{"compound": "C9H10NO12Pr", "space_group": "P-1", "method": "HSE06", "remark": "4f levels left out", "calculated smallest direct gap [eV]": 4.59}
{"compound": "Sn2LaNaO6", "space_group": "R3", "method": "vdW-DF-C09", "remark": "doubtful: it includes the strain energy of another functional's geometry", "E_f [eV/atom]": -2.37}
{"compound": "DyPr3Cs4S8", "space_group": "R-3m", "method": "r2SCAN+rVV10", "energy offset between the first and second valence bands [eV]": 0.00}
{"compound": "Dy2SmNa3S6", "space_group": "C2/m", "method": "r2SCAN shifted to the HSE06 gap", "refractive index at 589 nm normal to the ab plane": 2.23, "refractive index n along [100] at λ = 589 nm": 2.38, "refractive index for 589 nm light polarised parallel to the b-axis": 2.38}
{"compound": "RhNbTaTi", "space_group": "F-43m", "method": "r2SCAN", "titanium 3d occupation number per atom": 2.8, "barycentre of the filled part of the Ti 3d band referenced to the Fermi energy [eV]": -1.60, "tantalum 5d occupation number per atom": 3.9, "barycentre of the filled part of the Ta 5d band referenced to the Fermi energy [eV]": -2.23, "niobium 4d occupation number per atom": 4.6, "barycentre of the filled part of the Nb 4d band referenced to the Fermi energy [eV]": -1.60}
{"compound": "Y4ScPd5", "space_group": "P4/mmm", "method": "r2SCAN", "electric field gradient V_zz at Sc [×10²¹ V/m²]": 1.55, "η_Q(Sc)": 0.00, "magnitude of C_Q(Sc) [MHz]": 8.23, "position of the highest-frequency peak in the scandium NQR spectrum [MHz]": 1.76}
{"compound": "CsCl-type LaCd", "space_group": "Pm-3m", "method": "r2SCAN", "magnetic Curie temperature [K]": 111, "mean-field estimate of the ordering temperature [K]": 152, "paramagnetic Curie–Weiss temperature [K]": 152, "magnon band width [meV]": 401}
{"compound": "SiSeS", "space_group": "Cmmm", "system": "aluminum atom occupying a silicon lattice site (Al_Si), under the most favorable growth conditions for the defect", "method": "r2SCAN+rVV10 with HSE06 band edges", "remark": "further charges may be stable", "E_form (E_F at midgap) [eV]": 0.30}
{"compound": "Ca3YZr2As6", "space_group": "C2/m", "method": "r2SCAN", "compression modulus [GPa]": 71}
{"compound": "CsHoCdTe3", "space_group": "Cmcm", "system": "Li on Cd's site, in the growth that favours it most", "method": "r2SCAN+rVV10 with HSE06 band edges", "E_form (E_F at midgap) [eV]": -0.35}
{"compound": "Au3PtZr4", "space_group": "Cm", "method": "r2SCAN", "bulk modulus −V(∂P/∂V) [GPa]": 146}
{"compound": "PdVNb", "space_group": "P-1", "method": "r2SCAN", "compression modulus [GPa]": 195}